Computed values

Ca13Pt2Cd2 in Immm by r²SCAN → volume of the conventional unit cell 1146 Å³, number of atoms in the cell 34
lead cadmium selenide Pb3Cd2Se5 in R-3m by HSE06 → volume of the unit cell (hexagonal axes, Z = 3) 798.6 Å³, volume per atom 26.62 Å³
intermetallic MnInAl2 in I4/mmm by HSE06 → unit cell volume (Z = 2) 146.5 Å³
intermetallic Nb4V2Mo3 in P-3m1 by SevenNet-0 (machine-learned potential) → cell volume (Z = 1) 148.1 Å³
hafnium tantalum silicide HfTaSi in Ima2 by SevenNet-l3i5 (machine-learned potential) → cell volume (12 atoms) 209.3 Å³
hcp La by PBE → unit cell volume (2 atoms) 75.35 Å³, volume per atom 37.68 Å³
Cu12Si3S8 in Fm-3m by HSE06 → cell volume V (Z = 4) 2590 Å³
B2 HfRu by LDA → unit cell volume (2 atoms) 32.21 Å³
Li5Sc3 in Cmmm by LDA → volume of the unit cell (Z = 2) 309.4 Å³
zinc tin oxide ZnSn3O4 in Pmm2 by vdW-DF-C09 → conventional cell volume (Z = 1) 138.6 Å³
intermetallic VHg in P21/m by MACE-MPA-0 (machine-learned potential) → unit cell volume 71.93 Å³, number of formula units Z 2
Ru2SiGe in P21 by PBEsol → cell volume V 107.9 Å³, number of formula units Z 2, volume per atom 13.49 Å³
In3Ga4PAs6 in R3m by PET-OMat-S (machine-learned potential) → volume of the unit cell (hexagonal axes, 42 atoms) 1087 Å³, volume per atom 25.89 Å³
ordered Cd0.125Hg0.375Zn0.5Te in P3m1 by PET-OMat-S+D3(BJ) (machine-learned potential) → cell volume 504.7 Å³, number of atoms in the cell 16, volume per atom 31.54 Å³
Zr6CuSn2 in P-62m by r²SCAN → cell volume 196.4 Å³, number of formula units Z 1, volume per atom 21.82 Å³
beta-NiZn in Pm-3m by PET-OMat-S (machine-learned potential) → volume of the conventional unit cell 24.04 Å³, number of atoms in the cell 2
strontium barium zirconium oxide SrBaZr2O6 in I-42m by PBE → unit cell volume 292.0 Å³, number of formula units Z 2
Cs2HgSe2 in Pbam by revPBE+D3 → conventional cell volume 414.7 Å³, number of atoms in the cell 10
chalcopyrite-type ZnGeP2 by SCAN → unit-cell volume 317.7 Å³, number of atoms in the cell 16
GeAsSe in Pnna by LDA → volume of the unit cell (24 atoms) 573.2 Å³
lanthanum yttrium aluminum oxide LaYAl2O6 in P4/mmm by PBEsol → unit cell volume (10 atoms) 103.3 Å³
barium gallium nitride Ba3GaN3 in P63/m by r²SCANh → cell volume (Z = 2) 319.5 Å³
BaLuCuS2Se in Cmcm by r²SCAN → unit cell volume (Z = 4) 570.4 Å³, volume per atom 23.77 Å³
PbSiO4 in I-4 by r²SCAN → cell volume V 215.1 Å³, number of formula units Z 2